Simulation summary

Crystal, Space group, System, Functional, Remark, Result
Cd₃HgS₂Se₂, No. 25, -1.5% biaxial strain in the (100) plane, GGA-PBEsol, -, total energy per atom referenced to zero strain 3.257 meV atom⁻¹; mean in-plane stress σ∥ (positive = tensile) -1.224 GPa
Al4Sb3As, Amm2, -0.8% biaxial strain in the (001) plane, PET-OMAD-S (machine-learned potential), -, total energy per atom referenced to zero strain 0.892 meV atom⁻¹; mean in-plane stress σ∥ (positive = tensile) -0.650 GPa
KO3Br, R3m, +1.2% biaxial strain in the (0001) plane, PET-OMat-S (machine-learned potential), doubtful: it relaxed to a cell whose proportions differ from the given one's by over 8%, total energy per atom referenced to zero strain 0.620 meV atom⁻¹; mean in-plane stress σ∥ (positive = tensile) 0.441 GPa
BaCaTi₂O₆, No. 99, +2% uniaxial strain along [110], rigid-ion Morse (force field), doubtful, total energy per atom referenced to zero strain 3.722 meV atom⁻¹; tension-positive uniaxial stress 4.853 GPa
B1 MgO, -, -1% biaxial strain in the (111) plane, rigid-ion Morse (force field), -, total energy per atom referenced to zero strain 2.101 meV atom⁻¹; mean in-plane stress σ∥ (positive = tensile) -3.590 GPa
SiC, P3m1, +2% uniaxial strain along [1-100], PET-OMAD-S (machine-learned potential), -, total energy per atom referenced to zero strain 5.676 meV atom⁻¹; tension-positive uniaxial stress 8.275 GPa
rocksalt MgS, -, +1.5% uniaxial strain along [110], GGA-PBE, -, total energy per atom referenced to zero strain 1.536 meV atom⁻¹; tension-positive uniaxial stress 1.845 GPa
zincblende BN, -, -1% uniaxial strain along [110], PBE+D3(BJ), -, total energy per atom referenced to zero strain 1.762 meV atom⁻¹; tension-positive uniaxial stress -9.339 GPa
B₂NP, No. 156, "+1.5% biaxial strain in the (0001) plane, other dimensions held", PET-OMat-S (machine-learned potential), -, total energy per atom referenced to zero strain 6.228 meV atom⁻¹; mean in-plane stress σ∥ (positive = tensile) 7.229 GPa
zincblende ZnSe, No. 216, +2% biaxial strain in the (111) plane, RPBE, -, total energy per atom referenced to zero strain 5.754 meV atom⁻¹; mean in-plane stress σ∥ (positive = tensile) 1.818 GPa
zinc-blende AlP, F-43m, "+1.6% biaxial strain in the (110) plane, other dimensions held", DFT-LDA, -, total energy per atom referenced to zero strain 6.671 meV atom⁻¹; mean in-plane stress σ∥ (positive = tensile) 3.237 GPa
rocksalt LiCl, -, +3% biaxial strain in the (110) plane, PET-MAD-S 1.6 (machine-learned potential), -, total energy per atom referenced to zero strain 6.762 meV atom⁻¹; mean in-plane stress σ∥ (positive = tensile) 2.079 GPa
zincblende InP, -, +0.75% uniaxial strain along [001], GGA-PBEsol, -, total energy per atom referenced to zero strain 0.251 meV atom⁻¹; tension-positive uniaxial stress 0.436 GPa
Hf2Pd, I4/mmm, +0.5% biaxial strain in the (001) plane, SevenNet-0 (machine-learned potential), -, total energy per atom referenced to zero strain 0.379 meV atom⁻¹; mean in-plane stress σ∥ (positive = tensile) 0.623 GPa
GeSiC2, P-6m2, +1.5% shear strain between [11-20] and [0001], r2SCAN+rVV10, -, total energy per atom referenced to zero strain 0.084 meV atom⁻¹; shear component of the stress tensor 0.115 GPa
Ba2LaCu2TlO7, Pmm2, +1% uniaxial strain along [001], MACE-MPA-0 (machine-learned potential), -, total energy per atom referenced to zero strain 0.569 meV atom⁻¹; tension-positive uniaxial stress 1.186 GPa
MoGeSi, No. 107, +0.75% uniaxial strain along [001], MACE-MPA-0 (machine-learned potential), -, total energy per atom referenced to zero strain 0.865 meV atom⁻¹; tension-positive uniaxial stress 2.544 GPa
Pb₃Sn₂TiO₉, No. 6, "+1.6% biaxial strain in the (001) plane, other dimensions held", GGA-PBEsol, -, total energy per atom referenced to zero strain 5.195 meV atom⁻¹; mean in-plane stress σ∥ (positive = tensile) 4.146 GPa
CsCl-type IrAl, -, -1% biaxial strain in the (001) plane, PET-OMat-S (machine-learned potential), -, total energy per atom referenced to zero strain 2.347 meV atom⁻¹; mean in-plane stress σ∥ (positive = tensile) -2.620 GPa
ZnO, No. 216, -2% uniaxial strain along [001], PBE+D3(BJ), -, total energy per atom referenced to zero strain 0.902 meV atom⁻¹; tension-positive uniaxial stress -0.955 GPa
antifluorite Be₂C, -, -0.8% biaxial strain in the (001) plane, PET-OMAD-S (machine-learned potential), -, total energy per atom referenced to zero strain 1.525 meV atom⁻¹; mean in-plane stress σ∥ (positive = tensile) -4.650 GPa
TiSb₂, No. 140, +1% biaxial strain in the (001) plane, GGA-PBEsol, -, total energy per atom referenced to zero strain 2.601 meV atom⁻¹; mean in-plane stress σ∥ (positive = tensile) 1.886 GPa
Sr2BiAsO6, I4/m, -1.5% biaxial strain in the (001) plane, GGA-PBE, -, total energy per atom referenced to zero strain 4.836 meV atom⁻¹; mean in-plane stress σ∥ (positive = tensile) -3.494 GPa
zincblende GaAs, No. 216, +1.5% biaxial strain in the (001) plane, GGA-PBE, -, total energy per atom referenced to zero strain 3.275 meV atom⁻¹; mean in-plane stress σ∥ (positive = tensile) 1.413 GPa
TiSi₂O₆, No. 5, +0.8% uniaxial strain along [010], rigid-ion Morse (force field), -, total energy per atom referenced to zero strain 0.165 meV atom⁻¹; tension-positive uniaxial stress 0.464 GPa
blue gold (AuIn₂), -, +2% biaxial strain in the (111) plane, RPBE, doubtful, total energy per atom referenced to zero strain 5.288 meV atom⁻¹
O3-NaCoO₂, -, "+1% biaxial strain in the (0001) plane, other dimensions held", DFT-LDA, -, total energy per atom referenced to zero strain 2.562 meV atom⁻¹; mean in-plane stress σ∥ (positive = tensile) 4.517 GPa
HfMoN₂, No. 58, +1% uniaxial strain along [010], PET-OMAD-S (machine-learned potential), -, total energy per atom referenced to zero strain 1.836 meV atom⁻¹; tension-positive uniaxial stress 5.488 GPa
Cd₇ZnS₄Te₄, No. 160, "+3% uniaxial strain along [0001], other dimensions held", PET-OMat-S (machine-learned potential), -, total energy per atom referenced to zero strain 6.345 meV atom⁻¹; tension-positive uniaxial stress 2.207 GPa
GeSi₂O₆, No. 5, -0.5% biaxial strain in the (001) plane, GGA-PBEsol, -, total energy per atom referenced to zero strain 0.307 meV atom⁻¹; mean in-plane stress σ∥ (positive = tensile) -0.377 GPa
RuB2-type OsB₂, -, -1.2% biaxial strain in the (010) plane, MACE-MPA-0 (machine-learned potential), -, total energy per atom referenced to zero strain 4.947 meV atom⁻¹; mean in-plane stress σ∥ (positive = tensile) -7.559 GPa
Ge2STe, R3m, -0.75% biaxial strain in the (0001) plane, DFT-LDA, -, total energy per atom referenced to zero strain 0.948 meV atom⁻¹; mean in-plane stress σ∥ (positive = tensile) -0.918 GPa